Simulation summary

Q: What does DFT (PBEsol) give for 2H-ScCuO₂ in P6₃/mmc, No. 194 (-3% uniaxial strain along [1-100])?
A: The lowest q = 0 optical phonon frequency ν_opt (minus sign if imaginary) is 50.68 cm⁻¹, the mean high-frequency relative permittivity is 6.171 and the zero-frequency electronic refractive index (directional average) is 2.484.

Task: estimate the DFT (PBEsol) result for Sc4SnO2Se in P-6m2.
Answer: lowest q = 0 optical phonon frequency ν_opt (minus sign if imaginary) 76.22 cm⁻¹, ρab (phonon-limited, 300 K) 22.04 μΩ cm, ρc (phonon-limited, 300 K) 119.1 μΩ cm, e-ph coupling constant 0.368 and electron mean free path (EMFP) at room temperature 6.450 nm

Task: estimate the r2SCAN meta-GGA result for ZrRh₂Ni in P4/mmm, No. 123.
Answer: lowest q = 0 optical phonon frequency ν_opt (minus sign if imaginary) 153.7 cm⁻¹

Q: What does MACE-MPA-0 (machine-learned potential) give for In4Ni4BiSb3 in P-43m?
A: The lowest q = 0 optical phonon frequency ν_opt (minus sign if imaginary) is 54.14 cm⁻¹.

Task: estimate the r2SCAN+D3(BJ) result for VS2 in R-3m (+1.6% biaxial strain in the (0001) plane).
Answer: lowest q = 0 optical phonon frequency ν_opt (minus sign if imaginary) 155.7 cm⁻¹

Q: What does PET-MAD-S 1.6 (machine-learned potential) give for LuScAu₂O₆ in P2/m, No. 10 (+3% biaxial strain in the (100) plane)?
A: The lowest q = 0 optical phonon frequency ν_opt (minus sign if imaginary) is 65.99 cm⁻¹.

Task: estimate the r2SCAN meta-GGA result for HfIrCu in Cmcm, No. 63 (-0.75% biaxial strain in the (010) plane).
Answer: lowest q = 0 optical phonon frequency ν_opt (minus sign if imaginary) 86.93 cm⁻¹

Task: estimate the DFT (PBEsol) result for LiCo₂Si in Fm3̄m, No. 225.
Answer: lowest q = 0 optical phonon frequency ν_opt (minus sign if imaginary) 259.3 cm⁻¹

Task: estimate the DFT (PBEsol) result for Rb3Tl2InO6 in C2/m.
Answer: lowest q = 0 optical phonon frequency ν_opt (minus sign if imaginary) 71.60 cm⁻¹

Q: What does SevenNet-0 (machine-learned potential) give for Ag₂ZnTiS₄ in I4̄, No. 82?
A: The lowest q = 0 optical phonon frequency ν_opt (minus sign if imaginary) is 42.52 cm⁻¹.

Q: What does PET-OMAD-S (machine-learned potential) give for TiIrRhCu in Pmmm?
A: The lowest q = 0 optical phonon frequency ν_opt (minus sign if imaginary) is 140.1 cm⁻¹.

Task: estimate the HSE12s result for Nb2CuSn in P4/mmm.
Answer: lowest q = 0 optical phonon frequency ν_opt (minus sign if imaginary) 135.4 cm⁻¹